Calculated properties

monoclinic Bi4GeS7 (space group Cm, #8) was studied in r2SCAN + spin-orbit coupling (remark: The undoped crystal's own electrons and holes change the coefficient by 10 μV/K or more up to 10¹⁹ per cm³ at 600 K and up to 10²⁰ at 900 K, and the second set's often at heavier doping and lower temperature too. Those values, of which some even have their sign reversed, hang on the gap, and on giving electrons and holes the same relaxation time. r2SCAN usually makes a gap too narrow. HSE06 gives these bands a gap of 0.56 eV), where its undoped Seebeck coefficient (best conducting, 300 K) equals -373 μV/K, its undoped Seebeck coefficient (best conducting, 600 K) equals -217 μV/K, its undoped Seebeck coefficient (best conducting, 900 K) equals -172 μV/K, its undoped Seebeck coefficient (second, 300 K) equals -300 μV/K, its undoped Seebeck coefficient (second, 600 K) equals -166 μV/K and its undoped Seebeck coefficient (second, 900 K) equals -126 μV/K.
monoclinic Cu2CdSnSTe3 (space group Cm, #8) was studied in HISS (remark: doubtful), where its theoretical widest gap near the Fermi level equals 1.195 eV.